Calculated properties

KMgBO3 in P213, cubic was studied in r²SCAN, where its electron Fröhlich coupling constant equals 3.07, its stabilisation energy of the electron polaron equals 175 meV, its electron polaron effective mass equals 1.0 m₀, its Fröhlich α (holes) equals 12.4 and its average longitudinal optical (LO) phonon energy equals 55 meV. Ag2CdSiSe4 in I-42m, tetragonal was studied in r2SCAN+rVV10 and r2SCAN, where its electron Fröhlich coupling constant equals 0.359, its stabilisation energy of the electron polaron equals 8.1 meV, its electron polaron effective mass equals 0.13 m₀, its Fröhlich α (holes) equals 1.01, its polaron binding energy for holes equals 23 meV and its polaron-renormalised hole mass equals 1.1 m₀.